| Formula | Symmetry | Method | Remark | Result |
|---|---|---|---|---|
| tetragonal Ir2FeTi3 | P4/mmm | r2SCAN | - | cell volume 85.03 Å³; number of atoms in the cell 6 |
| hexagonal Co3MoB2 | P6/mmm | r2SCAN | doubtful: a missing or small moment may come from starting with too little spin, or none | cell volume 56.70 Å³; number of formula units Z 1; volume per atom 9.449 Å³ |
| triclinic AlBeLiF6 | P1 | r2SCAN | - | cell volume (Z = 1) 111.6 Å³ |
| tetragonal ordered Mg0.5Zn0.5Se | P-4m2 | LAK | - | cell volume (4 atoms) 100.6 Å³ |
| orthorhombic Co2MoB4 | Immm | SevenNet-l3i5 (machine-learned potential) | - | cell volume (Z = 2) 115.9 Å³ |
| orthorhombic TcPu2N3 | Immm | r2SCAN | - | cell volume 162.8 Å³; number of formula units Z 2 |
| triclinic Cu6Ge5O18S | P1 | r2SCAN+U | - | cell volume (30 atoms) 519.0 Å³ |
| monoclinic PdVO7S | P2_1 | r2SCAN+rVV10 | - | cell volume (20 atoms) 283.0 Å³ |